DFT results

Q: What does rev-vdW-DF2 give for TiSCl (Pmmn, no. 59)?
A: The calculated band gap is 0.0 eV.

Task: estimate the HSE06@PBE result for a free-standing 2D crystal of GeSSe.
Answer: calculated band gap 0.7 eV